Computed values

CaMgGa (Pmmn); DFT (r2SCAN); bare conduction-electron plasma energy E_p: 4.21 eV; lowest unscreened intraband plasma energy over electric-field directions: 1.59 eV; lowest plasmon energy: 11.79 eV; plasmonic FOM (−Re ε/Im ε) at 633 nm: 0.42; total solar absorptance of an opaque surface: 36 %; daylight transmittance of a 10 nm film: 25 %
Mg3Te2Se (Cc), at 300 K; r²SCAN+rVV10; a-axis lattice thermal conductivity of a single 100 nm grain: 4.2 W/m-K; lattice thermal conductivity along the b axis within a single 100 nm grain: 3.7 W/m-K; single-grain lattice thermal conductivity κ_l (c axis, 100 nm grain): 4.3 W/m-K